1. GeSe4Sn in P21/m, No. 11: HSE06+D3 mean spacing of the layers 6.296 Å
2. Pt4S3Se3Te2 in Cm, No. 8: r2SCAN+D3(BJ) mean spacing of the layers 10.43 Å